First-principles data

r²SCAN run on Pt9Fe2W (space group P4/mmm) finished: bulk modulus B = 256 GPa
HSE run on Al3GaP4 (space group P-43m), C on the P site (CP) finished: (0/-) charge transition level above the VBM = 0.12 eV, (0/-) charge transition level below the CBM = 2.19 eV